Calculated properties

With r2SCAN+U, we obtain for Fe2Mg3O5 (P-1, no. 2) a V/N of 10 Å³ per atom.
Calculations on CdAuCs2I (P4/nmm, no. 129) (under an applied pressure of 6 GPa) with rMS-RPBEl yield a V/N of 34 Å³ per atom.
With HSE06 hybrid DFT, we obtain for Pt3Ag2 (P-3m1) a V/N of 16 Å³ per atom.
Calculations on Mn6ScCa2Si6 (I4/mmm, no. 139) with r2SCAN meta-GGA yield a V/N of 17 Å³ per atom.
Calculations on Rb2FrAt3 (P-3m1, no. 164) with r2SCAN+rVV10 yield a V/N of 56 Å³ per atom.
Calculations on Ir2CaSiGe (I4mm, no. 107) with HSE06 hybrid DFT yield a V/N of 17 Å³ per atom.
Calculations on SnBeGe2P4 (I-4, no. 82) with r2SCAN meta-GGA yield a V/N of 21 Å³ per atom.
Calculations on Pt3LaGe (P4mm, no. 99) with HSE06 hybrid DFT yield a V/N of 19 Å³ per atom.